DFT results

Calculations on Cl2 O2 Pu1 in Pnma with r²SCAN yield a formation energy per atom of -2.2 eV/atom.

With r2SCAN+rVV10, we obtain for Br6 Fr2 K1 Sc1 in Fm-3m a formation energy per atom of -2.0 eV/atom.

With r²SCAN, we obtain for Co1 Hf6 N4 in Cmcm a formation energy per atom of -1.5 eV/atom.

With r²SCAN, we obtain for Ir2 Sb2 Sc1 Ta1 in Pmn2$_{1}$ a formation energy per atom of -0.9 eV/atom.

Calculations on Ba2 C1 Fe2 Si2 in C2/m with r²SCAN yield a formation energy per atom of -0.2 eV/atom.

Calculations on Ba3 S1 Se2 in Immm with r2SCAN+rVV10 yield a formation energy per atom of -2.4 eV/atom.

Calculations on Mn2IrCo2NiAl2 in Imma with r²SCAN (remark: doubtful: it includes the strain energy of another functional's geometry) yield a formation energy per atom of -0.5 eV/atom.

Calculations on Ge7 Hf1 Se7 Y13 in C2 with HSE06 yield a formation energy per atom of -1.6 eV/atom.

With LDA, we obtain for Al2 N4 Sc1 Y1 in P2/m (remark: doubtful: it includes the strain energy of another functional's geometry) a formation energy per atom of -2.0 eV/atom.

Calculations on Mg9Si5 in P63/m with r²SCAN yield a formation energy per atom of -0.1 eV/atom.

With r²SCAN, we obtain for BaSnSb2S6 in P-31c a formation energy per atom of -0.8 eV/atom.

Calculations on Ir3 Sb2 Te9 in Cmcm with r²SCAN yield a formation energy per atom of -0.2 eV/atom.

Calculations on Sc3 Se8 Y5 in R-3m with r²SCAN yield a formation energy per atom of -1.9 eV/atom.

With r²SCAN, we obtain for In2 Pt5 S6 in P2$_{1}$/c a formation energy per atom of -0.5 eV/atom.

With LDA, we obtain for Mn1 Pd2 Sn1 in Fm-3m a formation energy per atom of -0.3 eV/atom.

With r2SCAN0, we obtain for HfF4 in P42/m a formation energy per atom of -4.2 eV/atom. As measured, HfF4 (monoclinic, C2/c) has a formation enthalpy of -461.4 kcal/mol (298 K).